Simulation summary

Y3PtCd2 (P-3m1); r2SCAN; unit cell volume: 144.1 Å³; number of atoms in the cell: 6
niobium digermanide (NbGe2) (I4/mmm, No. 139); r2SCAN; unit cell volume (6 atoms): 97.58 Å³
La4Co3O9 (Pnma); r2SCAN; cell volume (64 atoms): 873.0 Å³
magnesium oxide (MgO) (R-3m, No. 166); rigid-ion Morse (force field); unit cell volume (hexagonal axes, Z = 24): 461.0 Å³
TiVCrN3 (titanium vanadium chromium nitride) (P3m1, No. 156); SevenNet-0 (machine-learned potential) (remark: doubtful: it relaxed to a cell whose proportions differ from the given one's by over 8%); unit cell volume (Z = 1): 53.82 Å³
Cu5Zn4Sn (P4/mmm); MACE-MPA-0 (machine-learned potential); conventional cell volume: 141.3 Å³; number of formula units Z: 1; volume per atom: 14.13 Å³
InGa2As2Sb (Cm, No. 8); r2SCAN; unit cell volume: 318.5 Å³; number of atoms in the cell: 12
titanium tin carbide (Ti2SnC) (R3m, No. 160); vdW-DF2; volume of the conventional unit cell (hexagonal axes, Z = 3): 192.8 Å³; volume per atom: 16.07 Å³
MnRuBiP3 (manganese ruthenium bismuth phosphide) (Pm, No. 6); PBEsol; volume of the unit cell (Z = 1): 94.62 Å³
terbium arsenide (TbAs) (Fm-3m, No. 225); r2SCAN+rVV10; volume of the unit cell: 196.3 Å³; number of atoms in the cell: 8; volume per atom: 24.54 Å³
Hg3Zn2Te5 (mercury zinc telluride) (R3m, No. 160); LDA; conventional cell volume (hexagonal axes): 937.9 Å³; number of formula units Z: 3
MgGa2SnN4 (magnesium gallium tin nitride) (I-42m, No. 121); r2SCAN; unit-cell volume: 201.1 Å³; number of atoms in the cell: 16
InBP2 (P3m1, No. 156); LDA; conventional cell volume: 69.10 Å³; number of formula units Z: 1
Ti3V3Sb2 (titanium vanadium antimonide) (R32, No. 155); r2SCAN; cell volume (hexagonal axes, 24 atoms): 393.1 Å³
Hg2PuF4 (mercury plutonium fluoride) (C2/m, No. 12); r2SCAN+U; volume of the conventional unit cell: 336.3 Å³; number of atoms in the cell: 14
LaCuSO (R3m, No. 160); MACE-MPA-0 (machine-learned potential); volume of the conventional unit cell (hexagonal axes, Z = 3): 275.3 Å³
WIrAl intermetallic (F-43m, No. 216); r2SCAN; conventional cell volume: 206.5 Å³; number of atoms in the cell: 12
scheelite strontium tungstate (I41/a, No. 88); PBEsol; volume of the conventional unit cell (Z = 4): 347.8 Å³; volume per atom: 14.49 Å³
RuPdNi2B2 (ruthenium palladium nickel boride) (Fmm2, No. 42); PBEsol; cell volume V (24 atoms): 239.3 Å³
Hg7S3Te4 (Imm2, No. 44); Stillinger-Weber (force field); conventional cell volume: 830.7 Å³; number of formula units Z: 2
Zn2CoMn9N12 (zinc cobalt manganese nitride) (Fmmm, No. 69); r2SCAN; cell volume V (Z = 4): 872.6 Å³
HgGa2As2 (mercury gallium arsenide) (Cmmm, No. 65); PET-OMat-S (machine-learned potential); volume of the conventional unit cell (Z = 2): 220.7 Å³
TiCuB (titanium copper boride) (P-3m1, No. 164); r2SCAN; volume of the unit cell: 69.19 Å³; number of atoms in the cell: 6
BiTlF6 (bismuth thallium fluoride) (R-3, No. 148); PET-OMat-S (machine-learned potential); unit cell volume (hexagonal axes): 482.5 Å³; number of formula units Z: 3